Computed values

When tetragonal Ca2 Cu1 Li1 O4 (space group #123) is calculated with HSE06 (remark: doubtful: two programs disagree under PBEsol), the theoretical E_gap is 1.81 eV.